First-principles data

According to HSE06 hybrid DFT, amorphous Al<sub>0.48</sub>Si<sub>0.4</sub>La<sub>0.12</sub>O<sub>x</sub> (remark: a learned potential made the glass) has a calculated electronic gap counting tail states of 5.577 eV.
At the HSE06 hybrid DFT level, amorphous Si58Al25La17 oxynitride with 39% N (remark: a learned potential made the glass) shows a calculated electronic gap counting tail states of 4.289 eV.
According to HSE06 hybrid DFT, amorphous Si-Ti-O-N (cation ratio Si:Ti = 91:9, N/(N+O) = 0.37) (remark: a learned potential made the glass) has a calculated electronic gap counting tail states of 3.468 eV.
At the r2SCAN meta-GGA level, amorphous Si68Al26Sc6 oxynitride with 35% N (remark: a learned potential made the glass) shows a calculated electronic gap counting tail states of 3.017 eV.
According to HSE06 hybrid DFT, amorphous Si-Al-O-N (cation ratio Si:Al = 77:23, N/(N+O) = 0.13) (remark: a learned potential made the glass) has a calculated electronic gap counting tail states of 5.228 eV.
According to HSE06 hybrid DFT, amorphous Si-Al-Sc-Y-O-N (cation ratio Si:Al:Sc:Y = 43:23:23:11, N/(N+O) = 0.26) (remark: a learned potential made the glass) has a calculated electronic gap counting tail states of 4.475 eV.
At the r2SCAN meta-GGA level, amorphous SiLaMgO<sub>x</sub> (Si:La:Mg = 80:10:10) (remark: a learned potential made the glass) shows a calculated electronic gap counting tail states of 4.370 eV.
At the HSE06 hybrid DFT level, amorphous Al<sub>0.34</sub>Sr<sub>0.27</sub>Si<sub>0.2</sub>Mg<sub>0.19</sub>O<sub>x</sub> (remark: a learned potential made the glass) shows a calculated electronic gap counting tail states of 4.894 eV.